CsCdN3O6 (R3), neutral N vacancy, 33-atom cell | DD-r2SCANH | theoretical widest gap near the Fermi level: 5.404 eV | theoretical gap between filled and empty levels: 5.404 eV | net spin moment of the cell: 1 μB | largest spin moment on one atom: 0.391 μB
K<sub>3</sub>WO(SH)S<sub>3</sub> (Pmn2<sub>1</sub>) | r2SCAN+rVV10 | volume: 24 Å³/atom
ZrPd<sub>12</sub>Al<sub>3</sub> (P4/mmm) | r²SCAN | plasma frequency: 3.58 eV | rms Fermi velocity: 3.42 ×10⁵ m/s | resistivity times mean free path: 15.6 ×10⁻¹⁶ Ω m² | lowest plasma frequency: 2.47 eV | highest plasma frequency: 4.03 eV | resistivity times mean free path along best axis: 13.1 ×10⁻¹⁶ Ω m²
Sr<sub>2</sub>Ag<sub>2</sub>In (C2/m) | r²SCAN | states at the Fermi level: 0.65 per eV per atom
Ca<sub>3</sub>RhO<sub>6</sub> (R-3) | HSE | theoretical band gap: 1.6 eV
C<sub>3</sub>H<sub>5</sub>KN<sub>4</sub>O<sub>3</sub>S (P2<sub>1</sub>/c) | r2SCAN+rVV10 | energy above hull: 245 meV/atom | cohesive energy: 4.41 eV/atom | density: 1.93 g/cm³
Ag2FeSbO6 (P21/c) | r2SCAN+U | elastic constant (C11): 275 GPa | elastic constant (C12): 122 GPa | elastic constant (C13): 112 GPa | elastic constant (C22): 273 GPa | elastic constant (C23): 109 GPa | elastic constant (C33): 230 GPa
Cr<sub>2</sub>WSe<sub>5</sub> (P312) | r2SCAN+rVV10 | density: 6.68 g/cm³ | energy above competing phases: 65 meV/atom | cohesive energy: 4.36 eV/atom | states at Fermi level: 0.20 per eV per atom
interface between Ni(111) and Si-terminated Mo<sub>5</sub>Si<sub>3</sub>(110) (W5Si3 type) | r2SCAN+rVV10 | spacing: 1.29 Å
Nd<sub>2</sub>SnS<sub>5</sub> (Pbam) | r²SCAN | bulk modulus: 76 GPa
4H-SiC (P6<sub>3</sub>mc), Be hopping between interstitial positions, +2 charge state | r²SCAN | migration barrier (within the (0 0 1) plane): 1.93 eV | upper bound on the migration barrier (in all three dimensions): 2.57 eV
RbH<sub>2</sub>PO<sub>2</sub> (Pnma) | r2SCAN+rVV10 | density: 2.74 g/cm³ | energy above competing phases: 40 meV/atom | cohesive energy: 3.92 eV/atom
Ga<sub>2</sub>GeO<sub>4</sub> (Ama2) | r2SCAN shifted to the HSE06 gap | refractive index at 589 nm (along a): 1.89 | refractive index at 589 nm (along b): 1.86 | refractive index at 589 nm (along c): 1.94
SrMgZnF<sub>6</sub> (P-31c), electrons | HSE06 + SOC | highest power factor over relaxation time (300 K): 3.0 ×10¹⁰ W/(m K² s) | highest power factor over relaxation time (900 K): 17 ×10¹⁰ W/(m K² s)
SrNiIn6 (P4/mmm) | r²SCAN | mean Bader charge (Sr): 1.37 e | mean Bader charge (Ni): -0.54 e | mean Bader charge (In): -0.14 e
Be<sub>3</sub>Zr/a-ZrO<sub>2</sub> stack | r²SCAN (remark: a learned potential made the glass) | work function of the parted electrode: 3.794 eV | unrelaxed work of separation: 3.535 J/m²
KZnF<sub>3</sub>(110)/LiRhO<sub>2</sub>(10-14) heterojunction | r2SCAN+rVV10 with HSE06 band edges | valence offset (film less substrate): -3.79 eV | conduction offset (film less substrate): -0.800 eV
ZrBi<sub>2</sub> (Pnnm) | r2SCAN+rVV10 | resistivity times mean free path along worst axis: 131 ×10⁻¹⁶ Ω m²
LaPdSbO6 (P312) | r²SCAN | refractive indices for light polarised (across c): 2.313 | refractive indices for light polarised (along c): 2.044
In<sub>2</sub>Al<sub>2</sub>NSb<sub>3</sub> (Amm2) | r²SCAN | lowest optical phonon at the zone centre (negative if imaginary): -43.12 cm⁻¹
Ca<sub>4</sub>Cu<sub>2</sub>Al<sub>3</sub> (C2/m) | r²SCAN | interband ε2 (0.5 eV): 78 | interband ε2 (0.75 eV): 45 | interband ε2 (1 eV): 29 | interband ε2 (1.25 eV): 24 | interband ε2 (1.5 eV): 21 | interband ε2 (2 eV): 13
Rb2Li2SiO4 (C2/m) | optB88-vdW | energy of formation: -2.1 eV/atom
Sr<sub>3</sub>Te<sub>2</sub>O<sub>9</sub> (P6<sub>3</sub>/mmc) | HSE | theoretical least direct gap: 4.34 eV
TiGe (P4/mmm) | OFR2 (remark: doubtful) | mean Fermi velocity: 3.924 10⁵ m/s
Y<sub>5</sub>C<sub>18</sub>P<sub>4</sub> (P321) | r2SCAN+rVV10 | energy of formation: -0.6 eV/atom
Cs<sub>2</sub>Cr(SO<sub>4</sub>)<sub>2</sub>·6H<sub>2</sub>O (P2<sub>1</sub>/c) | r2SCAN+U shifted to the HSE06 gap | refractive index at long wavelengths: 1.51 | electronic permittivity: 2.27 | refractive index at 589 nm: 1.52 | birefringence at long wavelengths: 0.013 | birefringence at 589 nm: 0.014 | Abbe number: 81
Gd<sub>2</sub>GeAt<sub>2</sub> (R-3m) | r2SCAN+rVV10 shifted to the HSE06 gap | refractive index at long wavelengths: 3.46 | electronic permittivity: 12.0 | refractive index at 589 nm: 2.76 | birefringence at long wavelengths: 0.758 | birefringence at 589 nm: 1.304 | onset of direct absorption at 1 per μm: 0.82 eV
Ca3Si8P14 (P21/c) | r²SCAN | electron density of states mass: 2.6 m_e | effective density of conduction states at 300 K: 1.1e+20 per cm³ | distance to the next conduction band: 0.00 eV | hole mass: 0.50 m_e | hole density of states mass: 0.82 m_e | effective density of valence states at 300 K: 1.9e+19 per cm³
LiCa<sub>2</sub>NpO<sub>6</sub> (R3) | r2SCAN shifted to the HSE06 gap + SOC | refractive index at 589 nm (across c): 2.09 | refractive index at 589 nm (along c): 2.05
Sc<sub>6</sub>RhSe<sub>2</sub> (P-62m) | r²SCAN | permittivity at 633 nm (ε1): -3.4 | permittivity at 633 nm (ε2): 15
TlCaInSe<sub>3</sub> (Cmcm) | r2SCAN+rVV10 | theoretical band gap: 1.6 eV
CrSnVO<sub>6</sub> (P4<sub>2</sub>nm) | r2SCAN+U | net moment: 0.0 μB/atom